Calculated properties

Calculations on SrCdAsF (space group P4/nmm) with HSE06 (remark: or more) yield a HSE06-calculated hole mass mh along the highest-mass direction of 50 m_0.

With r²SCAN, we obtain for Ba2Pd3As5 (space group Ibam) a ρλ along the worst axis of 44.3 ×10⁻¹⁶ Ω m².

Calculations on Zr2Cr4Ni3C3 (space group C2/c, No. 15) with r²SCAN yield a ρλ along the worst axis of 58.2 ×10⁻¹⁶ Ω m².

Calculations on an Al dopant on a Zn site (Al_Zn) in ordered Mg0.5Zn0.5Se (space group Pmn21, No. 31) (optimal growth conditions for forming the defect) with r²SCAN+rVV10 with HSE06 band edges yield a formation energy (EF = Eg/2) of -0.32 eV.

With HSE06, we obtain for scheelite-type sodium periodate a calculated Eg^dir of 3.94 eV, a calculated band-gap energy (incl. SOC) of 3.92 eV and a calculated min. direct gap (incl. SOC) of 3.94 eV.

Calculations on NiIrSn4 (space group P4/mmm, No. 123) with r²SCAN yield a principal EFG component Vzz at the Ni site of -0.83 ×10²¹ V/m², a (Vxx − Vyy)/Vzz at the Ni site of 0.00, a magnitude of the Ni quadrupole coupling constant of 3.26 MHz, a highest Ni NQR frequency of 1.63 MHz, a principal EFG component Vzz at the Sn site of 3.92 ×10²¹ V/m² and a (Vxx − Vyy)/Vzz at the Sn site of 0.94.

With HSE06, we obtain for Cr3N2 (space group R-3m) (remark: doubtful) a formation energy of -0.25 eV per atom.

Calculations on a Ge self-interstitial (Ge_i) in GeSi2O6 (space group C2/c, No. 15) with HSE06 (remark: further charges may be stable) yield an E(2+/0) - E_VBM of 2.94 eV and an E_CBM - E(2+/0) of 3.69 eV.